Calculated properties

We ran GFN1-xTB (tight binding) on cubic GeSn (F-43m, no. 216) and found that its unit-cell volume is 226.3 Å³ and its number of formula units Z is 4.
We ran PBEsol on monoclinic Hf2PtS8Zr (C2/m, no. 12) and found that its unit-cell volume (Z = 2) is 509.4 Å³ and its volume per atom is 21.22 Å³.
When cubic Ba6O8Zr (Fm-3m, no. 225) is calculated with PBEsol, the unit-cell volume (60 atoms) is 1215 Å³.
We ran vdW-DF3-opt1 on monoclinic AgBi3O6 (P2/m, no. 10) and found that its unit-cell volume (10 atoms) is 151.0 Å³.
We ran PBEsol on orthorhombic Hf2NiSi3 (Fmmm, no. 69) and found that its unit-cell volume (Z = 8) is 727.7 Å³.
When tetragonal C4Si3Zr (P-4m2, no. 115) is calculated with GFN1-xTB (tight binding), the unit-cell volume is 100.3 Å³ and the number of atoms in the cell is 8.
When tetragonal Ir3Ni2 (I4/mmm, no. 139) is calculated with PET-OMat-S (machine-learned potential), the unit-cell volume is 131.0 Å³ and the number of formula units Z is 2.
When MnP-type platinum monosilicide is calculated with PBE, the unit-cell volume is 123.4 Å³, the number of formula units Z is 4 and the volume per atom is 15.42 Å³.
When PrAlO3 (R-3c) is calculated with vdW-DF2, the unit-cell volume (hexagonal axes, 30 atoms) is 345.0 Å³.
We ran r2SCAN on orthorhombic Mg3V2O8 (magnesium orthovanadate) (Cmce, no. 64) and found that its unit-cell volume (Z = 4) is 572.0 Å³.
We ran r2SCAN on tetragonal Co2FeTi (P4/mmm, no. 123) and found that its unit-cell volume is 49.24 Å³ and its number of formula units Z is 1.
When tetragonal KLaO6Zr2 (I-42m, no. 121) is calculated with MACE-MPA-0 (machine-learned potential), the unit-cell volume is 285.2 Å³ and the number of atoms in the cell is 20.
We ran PET-OMat-S (machine-learned potential) on trigonal Br6CoMnTl2 (P-3m1, no. 164) and found that its unit-cell volume (Z = 1) is 307.1 Å³ and its volume per atom is 30.71 Å³.
When trigonal MoReTe6Ti (P3m1, no. 156) is calculated with r²SCAN+rVV10, the unit-cell volume (9 atoms) is 237.1 Å³.
When monoclinic Pt2S2SeTe (C2/m, no. 12) is calculated with rev-vdW-DF2, the unit-cell volume (24 atoms) is 510.3 Å³.
We ran LDA on tetragonal Al2NiTi (P4/mmm, no. 123) and found that its unit-cell volume (4 atoms) is 53.47 Å³ and its volume per atom is 13.37 Å³.
We ran HSE06 on tetragonal AgCu2I4 (I-4, no. 82) and found that its unit-cell volume is 464.7 Å³, its number of formula units Z is 2 and its volume per atom is 33.19 Å³.
We ran PBE+D4 on cubic Br3CsTl (Pm-3m, no. 221) and found that its unit-cell volume (Z = 1) is 198.1 Å³.
We ran r²SCAN+SOC on cubic AlLi2Pt (F-43m, no. 216) and found that its unit-cell volume (16 atoms) is 216.3 Å³.
We ran r2SCAN on LaReH10 (P-6m2) and found that its unit-cell volume is 91.32 Å³ and its number of formula units Z is 1.
We ran r2SCAN on hexagonal Ge6Mn6Nb (P6/mmm, no. 191) and found that its unit-cell volume is 180.8 Å³ and its number of atoms in the cell is 13.
We ran r²SCAN+rVV10 on rhombohedral AlCa2Pd (R3m, no. 160) and found that its unit-cell volume (hexagonal axes, Z = 3) is 351.4 Å³.
We ran HSE06 on monoclinic Nb2O5 (diniobium pentoxide) (C2/m, no. 12) (remark: doubtful: a label or description may not fit the structure that was computed) and found that its unit-cell volume is 247.1 Å³ and its number of atoms in the cell is 14.
When tetragonal C2HfTa (P4/mmm, no. 123) is calculated with PET-OMat-S (machine-learned potential), the unit-cell volume is 47.19 Å³ and the number of atoms in the cell is 4.